Calculated properties

compound	space group	functional	result
In2Ti4N3	P-3m1	r2SCAN	conventional cell volume 117.6 Å³; number of formula units Z 1
BaAu2Cu3	P6/mmm	HSE06	unit cell volume 117.8 Å³; number of atoms in the cell 6; volume per atom 19.64 Å³